{"compound": "trigonal Fe3 Pt2 Rh1", "space_group": "P3m1", "system": "using the Ru3RhPt2 cell parameters", "method": "HISS", "remark": "doubtful: the cell isn't fully relaxed", "net spin moment [Bohr magnetons per atom]": 1.93}
{"compound": "Co3Ge2", "space_group": "R-3m", "method": "DFT (PBEsol)", "net spin moment [Bohr magnetons per atom]": 0.17}
{"compound": "trigonal Pt1 S3 Se1 V1", "space_group": "P3m1", "system": "ferromagnetic", "method": "r2SCAN meta-GGA", "net spin moment [Bohr magnetons per atom]": 0.17}
{"compound": "tetragonal Al1 Eu2 Zn7", "space_group": "P-4m2", "system": "uniaxial [110] strain of +1%", "method": "r2SCAN meta-GGA", "net spin moment [Bohr magnetons per atom]": 1.41}